At the r2SCAN meta-GGA level, ZnAg6La2 in No. 164 shows a CIELAB lightness of 83, an a* (CIELAB colour) of 2, a colour coordinate b* of 10 and a chroma (C*ab) of 10. According to r2SCAN meta-GGA, TaInS2(10-12) surface in No. 187 (a half layer of S termination above In) has a vacuum work function of 4.83 eV. According to r2SCAN meta-GGA, Li2C2O4·8H2O in No. 2 has a bulk elastic modulus of 22 GPa. At the HSE06 + SOC level, holes in Zn2GeSiAs4 in I-42m shows a maximum PF/τ at 300 K of 7.8 ×10¹⁰ W/(m K² s), a maximum PF/τ at 600 K of 31 ×10¹⁰ W/(m K² s) and a maximum PF/τ at 900 K of 66 ×10¹⁰ W/(m K² s). According to r2SCAN meta-GGA, MnCa2H6 in No. 225 has a valence-band separation Ev1 − Ev2 within the VBM spin channel of 0.00 eV. At the r2SCAN meta-GGA level, Mo6V5Zr in No. 71 shows a per-atom electron population of the occupied Zr(4d) states of 3.3, a band center ε_4d − EF of occupied Zr states of -2.01 eV, a per-atom electron population of the occupied V(3d) states of 3.8, a band center ε_3d − EF of occupied V states of -1.55 eV, a per-atom electron population of the occupied Mo(4d) states of 5.4 and a band center ε_4d − EF of occupied Mo states of -2.02 eV. According to r2SCAN meta-GGA, CuSmCaO3Cl in No. 129 has a μ_net without 4f moments of 0.00 μB per formula unit. At the HSE06 hybrid DFT level, the F_{O} defect in melt-quenched amorphous O-Zr-Al (18.2 at.% Zr and 18.2 at.% Al, balance O) (remark: this method missed its lab check; a learned potential made the glass; only 2 of 6 sites gave a value) shows a spread (1σ) across sites of the vertical defect level above Ev for charge 0 to +1 of 0.11 eV and a spread (1σ) across sites of the vertical defect level above Ev for charge -1 to 0 of 1.14 eV.